Cs4WS5 (P21/m) / DFT (r2SCAN) / volume of the conventional unit cell: 834.6 Å³ / number of atoms in the cell: 20
PbSnSSe (Amm2) / rev-vdW-DF2 / unit-cell volume: 211.8 Å³ / number of atoms in the cell: 8 / volume per atom: 26.47 Å³
Bi2STeCl2 (Cm) / rev-vdW-DF2 / unit cell volume (Z = 2): 365.5 Å³ / volume per atom: 30.46 Å³
ZnO (zinc oxide) / DFT (PBEsol) / volume of the conventional unit cell: 47.43 Å³ / number of formula units Z: 2 / volume per atom: 11.86 Å³
TlFeO(CO3) (P-62m) / r²SCAN+U / conventional cell volume: 274.3 Å³ / number of formula units Z: 3 / volume per atom: 13.06 Å³
NaHg5 (Immm) / DFT (r2SCAN) / cell volume V (12 atoms): 302.0 Å³ / volume per atom: 25.17 Å³
BiSbSe3 (P-1) / DFT (PBEsol) / unit cell volume: 590.8 Å³ / number of atoms in the cell: 20 / volume per atom: 29.54 Å³
SrBi6V4O20 (P-1) / r²SCAN+U / conventional cell volume: 462.2 Å³ / number of formula units Z: 1
NaLi2LaCl6 (R3) / DFT (r2SCAN) / volume of the unit cell (hexagonal axes): 719.4 Å³ / number of atoms in the cell: 30
BaSrCaFeO5 (Imm2) / PET-OMat-S (machine-learned potential) / conventional cell volume (Z = 2): 264.3 Å³ / volume per atom: 14.68 Å³
NaCdAsO4 (I-4) / HSEsol / unit cell volume: 229.6 Å³ / number of atoms in the cell: 14
ordered Na0.5Li0.5BaPdH3 (P-3m1) / DFT (PBEsol) / unit cell volume (12 atoms): 178.7 Å³
LaCrN2H (P4/mmm) / DFT (r2SCAN) / unit-cell volume: 54.45 Å³ / number of atoms in the cell: 5
rock-salt PbTe (Fm-3m) / DFT (PBEsol) / unit-cell volume (8 atoms): 267.5 Å³
Li2Cr3VO8 (P4332) / r²SCAN+U / cell volume V (Z = 4): 558.3 Å³
NbTaSi2C4 (P3m1) / hybrid DFT (HSE06) / volume of the unit cell: 97.85 Å³ / number of formula units Z: 1
ordered K1.5Na1.5Au3As2 (Cm) / DFT (PBEsol) / unit cell volume: 798.8 Å³ / number of atoms in the cell: 32 / volume per atom: 24.96 Å³
Li2RaSiS4 (I-42m) / PET-MAD-S 1.6 (machine-learned potential) / cell volume (16 atoms): 374.1 Å³
TiZnMg2 (P4/mmm) / HSE03 / unit cell volume: 72.11 Å³ / number of atoms in the cell: 4 / volume per atom: 18.03 Å³
Al2WN4 (I-42d) / DFT (r2SCAN) / conventional cell volume (28 atoms): 333.2 Å³
GaAlO3 (Cm) / PET-OMat-S (machine-learned potential) / unit cell volume (20 atoms): 206.2 Å³
Zr2CN (R-3m) / DFT (r2SCAN) / conventional cell volume (hexagonal axes, 12 atoms): 151.1 Å³
CsTa4Ni20Cu4Te4 (P4/mmm) / r²SCAN+rVV10 / volume of the conventional unit cell: 518.1 Å³ / number of formula units Z: 1
Nd2NiP2 (Cmc21) / DFT (PBE) / cell volume V (20 atoms): 428.4 Å³